Within DFT-HSE06, ordered PbSnSe0.5TeS0.5 (Pm, monoclinic) (remark: doubtful: it includes the strain energy of another functional's geometry) is found to have an energy of mixing from Pb2Sn2SeTe3 and Pb2Sn2SeS3 in the R3m structure of 12.24 meV/atom.